Simulation summary

## Fm-3m Cu(110) on Fd-3m La2Hf2O7(110)
r2SCAN+rVV10 results
remark: this method failed a lab check: work of separation
work of separation: 0.909 J/m²

## C2/m Ni3Sn4(001) on I4/mmm Sr2TiO4(001)
r2SCAN+rVV10 results
remark: this method failed a lab check: work of separation
work of separation: 0.809 J/m²

## P63/mmc YSF(0001) on P21/c BaO2H2(001)
r2SCAN+rVV10 results
work of separation: 1.22 J/m²
shortest distance across: 1.93 Å
interface dipole: 2.66 eV

## Pm-3m NdCd(100) on P63mc GaN(11-20)
r2SCAN+rVV10 results
remark: this method failed a lab check: work of separation
work of separation: 3.14 J/m²